First-principles data

Crystal & Space group & System & Method & Remark & Result \\
\hline
MgSn(SO$_{4}$)$_{2}$ & C2/m & - & DFT-r2SCAN & - & NN S–O separation 1.45 Å; NN Mg–O separation 2.00 Å; NN Sn–O separation 2.57 Å \\
SrAu$_{3}$Zn & I4mm & - & DFT-r2SCAN & - & energy width ΔE of the hyperbolic window 0.00 eV; mean interband ε″ (800–2500 nm) 30 \\
RbKSe5 & Cm & - & AFQMC & - & E$_{coh}$ per atom 2.753 eV atom⁻¹ \\
CaTi$_{4}$O$_{9}$ & P4/n & at T = 300 K & DFT-r2SCAN & - & force from third-order IFCs as % of that from second-order IFCs at classical thermal displacements 15; percent 4-phonon contribution to τ⁻¹ of heat-carrying phonons 5; coherence contribution to lattice thermal conductivity in percent 11 \\
Rb$_{3}$Ce$_{2}$PaSe$_{6}$ & C2/m & - & r²SCAN+rVV10 & - & average Bader volume of Rb 28.8 Å^3; average Bader volume of Ce 22.2 Å^3; average Bader volume of Pa 22.8 Å^3; average Bader volume of Se 39.4 Å^3 \\
Ga0.633B0.367N & P63mc & random alloy & DFT-r2SCAN & The cell didn't keep the structure that is given, since its atoms lie 0.28 Å (rms) from their sites, so its values are those of a distorted form & heat of mixing 233.4 meV atom⁻¹; symmetric Margules parameter W 2.010 eV per shared site; density 5.52 g cm⁻³; unit-cell volume increase over the Vegard value 3.0 % \\
InGa$_{2}$BP$_{3}$Sb & Amm2 & - & AM05 & - & volume 20.8 Å³ per atom \\
2H-WS$_{2}$ & P6$_{3}$/mmc & - & r²SCAN+rVV10 and r²SCAN & - & Fröhlich α (electrons) 0.002; polaron binding energy for electrons 0.094 meV; polaronic electron mass 0.61 m₀; Fröhlich α (holes) 0.002; polaron binding energy E$_{p}$ (holes) 0.10 meV; effective mass of the hole polaron 0.69 m₀ \\
Sr3SnRuO7 & I4mm & - & DFT-r2SCAN & - & slope of ln(magnetic moment) vs. ln(volume) 0.44; K 147 GPa \\
NaMnAs & P4/nmm & - & r²SCAN shifted to the HSE06 gap & - & long-wavelength refractive index 2.88; high-frequency relative permittivity 8.31; refractive index at 589 nm 3.58; long-wavelength birefringence 0.255; birefringence Δn at 589 nm 0.347; absorption threshold for vertical transitions at α = 1 μm⁻¹ 1.85 eV \\
LaBiV$_{2}$O$_{8}$ & I$\bar{4}$m2 & - & DFT-r2SCAN & - & electron effective mass in the ab plane 2.8 m₀; electron effective mass along the c axis 1.1 m₀ \\
V14MoRu & P4/mmm & - & DFT-r2SCAN & - & spontaneous magnetization 0.14 T; spin polarization of the density of states at the Fermi level -20 % \\
RbH$_{5}$P$_{2}$O$_{8}$ & C2/c & holes & HSE06 with spin–orbit coupling & The holes are so heavy that they may hop rather than move in bands, which the calculation assumes & thermopower S with 1e+18 carriers/cm³ at 300 K 814 uV/K; thermopower S with 1e+19 carriers/cm³ at 300 K 615 uV/K; thermopower S with 1e+20 carriers/cm³ at 300 K 416 uV/K; thermopower S with 1e+21 carriers/cm³ at 300 K 215 uV/K \\
Zr$_{2}$SnS$_{6}$ & P$\bar{3}$m1 & - & r²SCAN+rVV10 & - & density 3.98 g cm⁻³; decomposition energy (negative if stable) 0 meV atom⁻¹; E$_{coh}$ per atom 5.14 eV atom⁻¹ \\
C$_{14}$H$_{8}$N$_{6}$O$_{4}$Pb & P2$_{1}$2$_{1}$2 & - & r²SCAN+rVV10 & - & energy above the convex hull 237 meV atom⁻¹; E$_{coh}$ per atom 5.35 eV atom⁻¹; density 2.75 g cm⁻³; E$_{form}$ (SOC) -0.194 eV atom⁻¹ \\
CsRbCdF4 & I4mm & - & r²SCAN with spin–orbit coupling & - & electronic band gap at the r2SCAN+SOC level 4.75 eV \\
GdAgGe & P$\bar{6}$2m & - & DFT (LDA) & - & heat of formation -0.71 eV atom⁻¹ \\
ZnTa$_{2}$O$_{6}$ & Imm2 & - & DFT-r2SCAN & - & average Zn vibrational frequency ω$_{av}$ 168 cm^-1; average Ta vibrational frequency ω$_{av}$ 177 cm^-1; average O vibrational frequency ω$_{av}$ 447 cm^-1 \\
Zr5Co & P4/mmm & - & EAM (force field) & - & volume 20.7 Å³ per atom \\
Sc2S3 & Fddd & Sc migration by the vacancy mechanism, charge: 3, path: the easiest & r²SCAN on a learned potential's paths & - & activation barrier for hopping 1.12 eV \\
WMoSe$_{4}$ & P$\bar{6}$m2 & holes & HSE06 with spin–orbit coupling & - & thermopower S with 1e+18 carriers/cm³ at 300 K 480 uV/K; thermopower S with 1e+19 carriers/cm³ at 300 K 285 uV/K; thermopower S with 1e+20 carriers/cm³ at 300 K 116 uV/K; thermopower S with 1e+21 carriers/cm³ at 300 K 25 uV/K \\
Ra$_{4}$GeTe$_{2}$ & I$\bar{4}$2d & - & r²SCAN+rVV10 & - & shear elastic modulus 15 GPa; E-modulus 38 GPa \\
ScTa$_{4}$C$_{4}$ & I4/m & - & DFT-r2SCAN & - & shear elastic modulus 171 GPa; E-modulus 416 GPa \\
trigonal ordered Ba$_{0.5}$Sr$_{0.5}$RhO$_3$ & P3m1, no. 156 & +3.6% biaxial strain in the (0001) plane & r²SCAN-L & - & volume 15.1 Å³ per atom \\